First-principles data

With r2SCAN, we obtain for orthorhombic AgCrGeSe3 [Cmcm] an energy above hull of 75 meV/atom, a cohesive energy of 3.38 eV/atom and a density of 5.91 g/cm³.

With HSEsol, we obtain for orthorhombic V3Mo2 [Fmmm] a density of states within about 0.4 eV of the Fermi level of 0.815 states/eV per atom.

With HSE06, we obtain for tetragonal YZrAs [I4/mmm] a computed band gap of 0.00 eV.

With HSE06, we obtain for Ni on Si's site in amorphous La2Si2O7 (mean over sites) (remark: this method missed its lab check; a learned potential made the glass; often inside a band) a vertical level above valence band (charge -2 to -3) of 6.11 eV and a vertical level below conduction band (charge -2 to -3) of -0.29 eV.

With PBEsol, we obtain for trigonal Cs2NaTa3O9 [P-3m1] a lowest optical phonon at the zone centre (negative if imaginary) of -143.8 cm⁻¹, a mean electronic relative permittivity of 6.060 and a long-wavelength refractive index (mean over directions) of 2.462.

With r2SCAN, we obtain for trigonal BaEu(OH)2Cl2 [P3m1] a volume of 20.0 Å³ per atom.

Calculations on cubic CdS(110) covered by cubic CdSe(110) with r2SCAN+rVV10 yield a work of separation of 1.07 J/m² and a shortest distance across of 2.52 Å.

Calculations on the cubic VWMo2 (1 0 0) surface [Fm-3m] (outermost layer a half layer of Mo, subsurface VW) with r2SCAN yield a work function of 3.64 eV.

Calculations on electron transport in rhombohedral BaCa6O(PO4)4 [R-3m] with HSE06 + SOC yield a Seebeck coefficient at 300 K (doping 1e+18 per cm³) of -422 μV/K, a Seebeck coefficient at 300 K (doping 1e+19 per cm³) of -230 μV/K, a Seebeck coefficient at 300 K (doping 1e+20 per cm³) of -78 μV/K and a Seebeck coefficient at 300 K (doping 1e+21 per cm³) of -15 μV/K.

With r2SCAN, we obtain for tetragonal Sr2NiScPO3 [P4/nmm] an absorption of a small sphere in water (400 to 700 nm) of 12 μm²/μm³ and an absorption of a small sphere in water (700 to 1350 nm) of 15 μm²/μm³.

Calculations on orthorhombic MgHgS2 [Pna21] with AM05 yield a computed band gap of 1.59 eV.

Calculations on Ag2Mg3(AsO4)3 [C2/c] with r2SCAN yield an electrons per atom (filled shells, O 2p) of 5.1 and a band centre from the valence band top (filled shells, O 2p) of -3.36 eV.

With r2SCAN, we obtain for orthorhombic LaPtAg2 [Cmcm] a volume of 21.7 Å³ per atom.

With r2SCAN, we obtain for tetragonal Ni2IrZn4 [I4/mmm] a states at Fermi level with spin-orbit coupling of 0.36 per eV per atom and a cohesive energy with spin-orbit coupling of 3.29 eV/atom.

With HSE06 + SOC, we obtain for electron transport in austinite CaZn(AsO4)(OH) a Seebeck coefficient at 900 K (doping 1e+18 per cm³) of -524 μV/K, a Seebeck coefficient at 900 K (doping 1e+19 per cm³) of -327 μV/K and a Seebeck coefficient at 900 K (doping 1e+20 per cm³) of -148 μV/K.

With HSE06, we obtain for TiCrC2 [R3m] a density of states within about 0.2 eV of the Fermi level of 0.047 states/eV per atom.

Calculations on α-GaN with PBEsol, with HSE06's band energies yield a weighted hole mobility, the mobility times the density-of-states mass to the power 3/2 of 180 cm²/(V s) and a hole mobility in the basal plane, where the crystal is tetragonal, trigonal or hexagonal of 67 cm²/(V s).

With HSE12s, we obtain for rhombohedral BaCu3Si [R3m] a lowest optical phonon at the zone centre (negative if imaginary) of 35.02 cm⁻¹.

With r2SCAN, we obtain for NiPdO [P4/mmm] a formation energy of -0.44 eV per atom.

With vdW-DF, we obtain for BaAg5 [F-43m] a lowest optical phonon at the zone centre (negative if imaginary) of 50.19 cm⁻¹.

With r2SCAN+U+rVV10, we obtain for monoclinic CsCu2TcCl8 [C2/m] a magnetisation of 0.076 T.

Calculations on InTeS [Cmcm] with r2SCAN+rVV10 yield a states at Fermi level with spin-orbit coupling of 0.16 per eV per atom.

Calculations on orthorhombic Sr4Sn3VO12 [Fmmm] with r2SCAN+U yield an electron density of states mass of 2.1 m_e, an effective density of conduction states at 300 K of 7.7e+19 per cm³, a distance to the next conduction band of its spin of 0.01 eV, a distance to the conduction bottom of the other spin of 0.76 eV, a hole mass of 6.1 m_e and a hole density of states mass of 3.2 m_e.

Calculations on a substitutional Si impurity at the P site (SiP) in monoclinic Cu2P7 [C2/m] (site 8j at 0.02 0.25 0.58) with HSE06 yield a transition level above valence band (0/-1) of 0.16 eV and a transition level below conduction band (0/-1) of 1.12 eV.

With PET-OMat-S (machine-learned potential), we obtain for ScYS3 [R3c] a volume of 23.2 Å³ per atom.

With r2SCAN with hybrid band edges, we obtain for GaN with an amorphous Al0.6Pr0.4O1.5 overlayer (remark: a learned potential made the glass; this method failed a lab check: barrier for electrons; 4f levels left out) an electron barrier of 1.87 eV.

Calculations on a Ga–Na defect pair (GaSn–NaSn) in α-SnO with HSE06 yield a metastable transition level above valence band (0/-1) of 0.48 eV, a metastable transition level below conduction band (0/-1) of 0.13 eV, a metastable transition level above valence band (-1/-2) of 0.35 eV and a metastable transition level below conduction band (-1/-2) of 0.27 eV.

Calculations on monoclinic CuCoF6 [C2/m] with r2SCAN+U+rVV10 yield a shear modulus of 38.5 GPa, a Young's modulus of 95.3 GPa, a Poisson ratio of 0.24, a density of 4.35 g/cm³, a hydrostatic bulk modulus of 39.5 GPa and a universal anisotropy index of 6.3.

With r2SCAN, we obtain for monoclinic CaEu2NbO6 [P21/c] a quadrupole coupling size (Nb) of 20.0 MHz and a highest NQR line (Nb) of 3.15 MHz.

With r2SCAN, we obtain for tetragonal Zr2TiAuN [P4/mmm] an electrons per atom (filled shells, N 2p) of 4.1 and a band centre from the Fermi level (filled shells, N 2p) of -5.20 eV.

Calculations on orthorhombic PtCu5Al6 [Immm] with r2SCAN yield a volume of 13.2 Å³ per atom.

Calculations on the ZrCuSiAs-type LaZnAsO (1 0 3) surface [P4/nmm] with r2SCAN (remark: may be polar) yield a surface energy of 0.88 J/m².